Simulation summary

r2SCAN+rVV10 gives BiCaI6Rb (space group P312) a conduction-band effective mass parallel to the ab plane of 1.3 m_e and an effective electron mass in the c direction of 0.75 m_e.